First-principles data

A random solid solution of BeSe0.754Te0.246 (space group F-43m, No. 216) was studied in HSE06, where its calculated band gap equals 3.07 eV.

V6W3Mo (space group P21/m) was studied in r²SCAN, where its formation energy equals -0.08 eV/atom.

Within HSE06, K5NpO8 (space group I-4, No. 82) is found to have a calculated least direct gap of 2.77 eV, a calculated band gap with spin-orbit coupling of 2.45 eV and a calculated least direct gap with spin-orbit coupling of 2.45 eV.

Within r2SCAN+rVV10, Re2TeSeS2 (space group P-1) is found to have a volume of 21.0 Å³/atom.